- rhombohedral InAlSe3 (R3m), two-dimensional structure, number of layers: 2: PET-OMAD-S+D3(BJ) (machine-learned potential) cleavage energy Ecl 0.62 J m-2